Calculated properties

1. LaCoGe (P4/nmm), (001) plane strained biaxially by -1.5%: PBEsol+DMFT electronic heat capacity coefficient 11.295 mJ/(mol K²)
2. MnSi4 (Im-3m), in the unit cell of MnGe4: PBEsol+DMFT electronic heat capacity coefficient 52.05 mJ/(mol K²)
3. V3CrAl2C2 (P3m1): PBEsol+DMFT electronic heat capacity coefficient 14.720 mJ/(mol K²)
4. A15 Fe (Pm-3n): PBEsol+DMFT electronic heat capacity coefficient 37.55 mJ/(mol K²) [measured: Fe (bcc, Im-3m): Sommerfeld coefficient 5 mJ/(mol K²)]
5. Mg2Ni2Al (Immm): PBEsol+DMFT electronic heat capacity coefficient 5.925 mJ/(mol K²)
6. RuIr3 (Pm-3m): PBEsol+DMFT electronic heat capacity coefficient 8.940 mJ/(mol K²)
7. Cr7Ga3 (C2/m), under uniaxial strain of +4.5% in the [010] direction: PBEsol+DMFT electronic heat capacity coefficient 54.11 mJ/(mol K²)
8. CrMnAsP (P21), superlattice, 2/2 stacking: PBEsol+DMFT electronic heat capacity coefficient 33.988 mJ/(mol K²)
9. Sc4TiC4 (I4/m): PBEsol+DMFT electronic heat capacity coefficient 16.245 mJ/(mol K²)
10. VPt7(100) surface (I4/mmm), thickness t = 5.8 Å: PBEsol+DMFT electronic heat capacity coefficient 29.432 mJ/(mol K²)
11. Hf2VC3(10-10) surface (P-3m1), thickness t = 8.2 Å: PBEsol+DMFT electronic heat capacity coefficient 7.494 mJ/(mol K²)
12. HfTi3Zr4O4 (P3m1): PBEsol+DMFT electronic heat capacity coefficient 10.07 mJ/(mol K²)